Calculated properties

- W-Ni compound WNi$_{8}$ (I4/mmm, no. 139): r²SCAN+rVV10 unit-cell volume 194.8 Å³, number of atoms in the cell 18
- Ca-Pt-Zn compound CaPtZn$_{2}$ (R3m, no. 160): PET-OMat-S (machine-learned potential) unit-cell volume (hexagonal axes, Z = 3) 253.1 Å³
- α-ThSi$_{2}$: r2SCAN meta-GGA unit-cell volume 246.4 Å³, number of formula units Z 4
- Mo$_{7}$Si$_{15}$BAsO$_{48}$ (P1, no. 1): r²SCAN+U unit-cell volume 863.3 Å³, number of atoms in the cell 72, volume per atom 11.99 Å³
- hafnium zirconium selenide (HfZrSe$_{4}$) (I$\bar{4}$m2, no. 119): SevenNet-0+D3(BJ) (machine-learned potential) unit-cell volume 301.9 Å³, number of formula units Z 2
- rubidium oxide (Rb$_{2}$O$_{2}$) (P$\bar{6}$2m, no. 189): r2SCAN meta-GGA unit-cell volume 252.1 Å³, number of atoms in the cell 12
- gold aluminum fluoride (Au$_{2}$AlF$_{5}$) (Immm, no. 71): DFT (PBEsol) unit-cell volume (16 atoms) 209.7 Å³
- MgCdZn2Te4 (Pm): RPBE+D3 unit-cell volume 254.0 Å³, number of formula units Z 1
- Al$_{4}$CdSb$_{4}$S (R3m, no. 160): DFT (PBEsol) (remark: doubtful: it relaxed to a cell whose proportions differ from the given one's by over 8%) unit-cell volume (hexagonal axes, Z = 3) 852.8 Å³
- Ni2Np7O16 (I41/amd): r²SCAN+U unit-cell volume 1283 Å³, number of atoms in the cell 100
- vanadium molybdenum nitride (VMoN$_{2}$) (P$\bar{3}$m1, no. 164): DFT (PBE) unit-cell volume (4 atoms) 37.60 Å³
- C$_{26}$H$_{12}$Se$_{8}$ (P$\bar{1}$, no. 2): r²SCAN+D3(BJ) unit-cell volume (Z = 2) 1255 Å³
- Sr2La2O5 (R-3m): r2SCAN meta-GGA unit-cell volume (hexagonal axes) 460.1 Å³, number of formula units Z 3, volume per atom 17.04 Å³
- Ga$_{2}$AlN$_{2}$As (I$\bar{4}$m2, no. 119): MACE-MPA-0 (machine-learned potential) (remark: doubtful: it relaxed to a cell whose proportions differ from the given one's by over 8%) unit-cell volume 171.9 Å³, number of atoms in the cell 12
- Cr-Ga-Pb compound Cr$_{6}$GaPb (Pm$\bar{3}$, no. 200): DFT (PBE) unit-cell volume (Z = 1) 107.6 Å³
- potassium niobium oxide (KNb$_{3}$O$_{8}$) (Pmmn, no. 59): r2SCAN meta-GGA unit-cell volume (Z = 2) 374.2 Å³, volume per atom 15.59 Å³
- Zn$_{3}$Mg$_{2}$STe$_{4}$ (R3m, no. 160): r2SCAN meta-GGA unit-cell volume (hexagonal axes) 859.8 Å³, number of formula units Z 3
- TaB4 (C2/m): r2SCAN meta-GGA unit-cell volume (Z = 2) 82.20 Å³, volume per atom 8.220 Å³
- YAlPAs (Cc): TM unit-cell volume 346.0 Å³, number of atoms in the cell 16, volume per atom 21.62 Å³
- Ga2AlN3 (P3m1): r²SCAN+D4 unit-cell volume 65.97 Å³, number of atoms in the cell 6
- Nb2WTaMo (Amm2): r2SCAN meta-GGA unit-cell volume (Z = 4) 340.0 Å³, volume per atom 17.00 Å³
- K3As (P63/mmc): DFT (PBEsol) unit-cell volume 292.6 Å³, number of atoms in the cell 8, volume per atom 36.58 Å³
- tantalum niobium nitride (TaNb$_{2}$N$_{4}$) (P4/mmm, no. 123): r2SCAN meta-GGA unit-cell volume 78.68 Å³, number of formula units Z 1
- Pa-Pd-Ga-Sn compound PaPdGa$_{4}$Sn (P4/mmm, no. 123): r2SCAN meta-GGA unit-cell volume (Z = 1) 136.4 Å³